Calculated properties

r²SCAN+U+rVV10 run on RbBaFe2Br8 [P-1, No. 2] finished: states at the Fermi level = 0.63 per eV per atom
DFT (r2SCAN) run on Y3NiSe2 [Immm, No. 71] finished: states at the Fermi level = 0.47 per eV per atom
DFT (r2SCAN) run on VCo8 [I4/mmm, No. 139] finished: states at the Fermi level = 0.64 per eV per atom
DFT (r2SCAN) run on MnNi3Al2 [P-3m1, No. 164] finished: states at the Fermi level = 0.53 per eV per atom
r²SCAN+rVV10 run on BiSbAs [Cm, No. 8] finished: states at the Fermi level = 0.067 per eV per atom
DFT (r2SCAN) run on LaHfNbN3 [P21/m] finished: states at the Fermi level = 0.31 per eV per atom
DFT (r2SCAN) run on LaSc2S3 [P-3m1, No. 164] finished: states at the Fermi level = 0.55 per eV per atom
DFT (r2SCAN) run on ScTc2Be9 [P63/mmc] finished: states at the Fermi level = 0.22 per eV per atom